1. C30H24O4P2 in P-1: r²SCAN+rVV10 cell volume (Z = 1) 599.4 Å³, volume per atom 9.990 Å³
2. cubic BaBF<sub>4</sub>I in F-43m, cubic: DFT-PBE cell volume (Z = 4) 556.0 Å³, volume per atom 19.86 Å³
3. monoclinic Ga<sub>2</sub>SeS in Cm, monoclinic: PET-OMat-S+D3(BJ) (machine-learned potential) cell volume 181.7 Å³, number of formula units Z 2
4. orthorhombic titanium hafnium molybdenum carbide (TiHfMoC<sub>3</sub>) in Imm2, orthorhombic: r²SCAN+SOC cell volume (12 atoms) 130.7 Å³
5. tetragonal hafnium cobalt boride (HfCo<sub>2</sub>B<sub>2</sub>) in I4/mmm, tetragonal: WC cell volume (Z = 2) 99.72 Å³
6. rhombohedral Ca-Pd-Ag-Zn compound CaPdAgZn in R3m, rhombohedral: DFT-r2SCAN cell volume (hexagonal axes) 248.0 Å³, number of formula units Z 3
7. trigonal magnesium cadmium zinc oxide (MgCd<sub>2</sub>Zn<sub>3</sub>O<sub>6</sub>) in P3m1, trigonal: PET-OMat-S (machine-learned potential) cell volume 165.9 Å³, number of atoms in the cell 12, volume per atom 13.82 Å³
8. rhombohedral BaSrPBr in R3m, rhombohedral: DFT-r2SCAN cell volume (hexagonal axes) 417.2 Å³, number of formula units Z 3